DFT results

Y7Pt3 in P63mc
functional: r2SCAN
unit cell volume: 539.2 Å³
number of atoms in the cell: 20
volume per atom: 26.96 Å³

KBaRuO4 in Cmcm
functional: r2SCAN
unit cell volume: 412.2 Å³
number of atoms in the cell: 28

TaNb2W2Mo in Cmmm
functional: LDA
unit cell volume: 192.1 Å³
number of atoms in the cell: 12
volume per atom: 16.01 Å³

Ta2WPtSi4 (tantalum tungsten platinum silicide) in Pm
functional: PBE
unit cell volume (Z = 1): 121.4 Å³
volume per atom: 15.17 Å³